DFT results

Task: estimate the r2SCAN+U result for Ca2W3O8 [Cm, No. 8].
Answer: hydrostatic pressure coefficient of the energy gap 6.5 meV/GPa, calculated change in band gap per unit volumetric strain -0.94 eV, calculated slope of the minimum direct gap vs. ln(V/V0) -0.62 eV and bulk modulus 145 GPa

Task: estimate the r²SCAN result for LaRuO4F [C2/m, No. 12].
Answer: hydrostatic pressure coefficient of the energy gap 11.6 meV/GPa, calculated change in band gap per unit volumetric strain -0.56 eV, calculated slope of the minimum direct gap vs. ln(V/V0) -0.53 eV, normalized volume derivative of the magnetic moment, (V/M)(dM/dV) -0.01 and bulk modulus 48.0 GPa

Q: What does r2SCAN+rVV10 give for SbF5 [C2/c, No. 15]?
A: The hydrostatic pressure coefficient of the energy gap is -23.8 meV/GPa, the calculated change in band gap per unit volumetric strain is 0.45 eV, the calculated slope of the minimum direct gap vs. ln(V/V0) is 0.68 eV and the bulk modulus is 19.0 GPa.

Q: What does r²SCAN give for Cu2CdGeSeS3 [Cm, No. 8]?
A: The hydrostatic pressure coefficient of the energy gap is 54.1 meV/GPa, the calculated change in band gap per unit volumetric strain is -3.99 eV, the calculated slope of the minimum direct gap vs. ln(V/V0) is -3.99 eV and the bulk modulus is 73.6 GPa.

Task: estimate the r²SCAN result for FeP3 [P-1, No. 2].
Answer: hydrostatic pressure coefficient of the energy gap 7.0 meV/GPa, calculated change in band gap per unit volumetric strain -1.07 eV, calculated slope of the minimum direct gap vs. ln(V/V0) -1.26 eV and bulk modulus 152 GPa

Q: What does r²SCAN give for ordered In0.5Al0.5F3 [P-31c, No. 163]?
A: The hydrostatic pressure coefficient of the energy gap is 41.6 meV/GPa, the calculated change in band gap per unit volumetric strain is -1.87 eV and the bulk modulus is 45.0 GPa.

Task: estimate the r2SCAN+U result for FeSbF4 [C2/m, No. 12].
Answer: hydrostatic pressure coefficient of the energy gap -7.4 meV/GPa, calculated change in band gap per unit volumetric strain 0.13 eV, calculated slope of the minimum direct gap vs. ln(V/V0) 0.13 eV, normalized volume derivative of the magnetic moment, (V/M)(dM/dV) 0.03 and bulk modulus 17.2 GPa

Task: estimate the r2SCAN+rVV10 result for Pd(O2)F2 [P-1].
Answer: hydrostatic pressure coefficient of the energy gap -14.3 meV/GPa, calculated change in band gap per unit volumetric strain 0.47 eV, calculated slope of the minimum direct gap vs. ln(V/V0) 0.08 eV and bulk modulus 32.7 GPa